crystal & symmetry & system & method & remark & calculated band-gap energy [eV] & experiment \\
\hline
PtZn2Si & P63/mmc & on the lattice of PtZn2Al & r²SCAN+SOC & - & 0.00 & - \\
(100) orthorhombic MgHg2Zn2Te5 surface & Imm2 & 8.9 Å thick film & r2SCAN meta-GGA & - & 1.27 & - \\
cubic Ag6InO8Cl & Fm-3m & - & HSE06 hybrid DFT & - & 0.00 & - \\
tetragonal Ti7Sn & I4/mmm & in the unit cell of V7Sn & HSE06 hybrid DFT & - & 0.00 & - \\
β-TaNO & P21/c & +1.6% biaxial strain in the (010) plane & PBE0+SOC & - & 3.81 & unstrained TaNO (P21/c): band gap = 2.4 eV \\
cubic Fr2RbPuCl6 & Fm-3m & - & r²SCAN+rVV10 & - & 1.17 & - \\
triclinic SnGe2S5Te & P1 & in the unit cell of Hf2SnS5Te & HISS+SOC & - & 1.02 & - \\
orthorhombic HfRhPb & Pnma & - & HISS & - & 0.00 & - \\
monoclinic VPoS2 & C2/m & - & HSE06 hybrid DFT & - & 0.00 & - \\
RbHoP4O12 & P21/c & - & HSE06 hybrid DFT & 4f levels left out & 7.57 & - \\
trigonal SrIn2WTe6 & P-3m1 & - & r2SCAN meta-GGA & - & 0.00 & - \\
monoclinic AgCdCl3 & C2/m & - & HSE06 hybrid DFT & - & 3.43 & - \\
rhombohedral zirconium(IV) telluride (ZrTe2) & R-3m & - & r²SCAN+rVV10 & - & 0.00 & - \\
alpha-BeI2 & Ibam & - & HSE06 hybrid DFT & - & 4.78 & - \\
monoclinic Cu2ZnSiS2Te2 & C2 & ε_biax = -0.75% in the (001) plane & r2SCAN meta-GGA & - & 1.11 & - \\
tetragonal ThAgAsO & P4/nmm & - & HSE06 hybrid DFT & - & 0.41 & - \\
KAg3ZnC6N6 & P312 & on the lattice of KAg3CdC6N6 & DSH & - & 6.25 & - \\
tetragonal Ge2CdBi2 & I4/mmm & in the unit cell of Sn2CdBi2 & GGA-PBEsol & - & 0.00 & - \\
In2GaAsBi2 & Cm & - & PBEsol+D3(BJ) & - & 0.00 & - \\
monoclinic Zr4In5Ga2 & P2/m & - & r2SCAN meta-GGA & - & 0.00 & - \\
OsSbAs & Pmn21 & - & HSE06 hybrid DFT & - & 1.08 & - \\
orthorhombic Ti3TaSn2 & Cmmm & - & r2SCAN meta-GGA & - & 0.00 & - \\
monoclinic Bi3CuS5 & C2/m & - & HSE06 hybrid DFT & - & 0.73 & - \\
tetragonal Pd9AuGa2 & P4/mmm & - & r2SCAN meta-GGA & - & 0.00 & - \\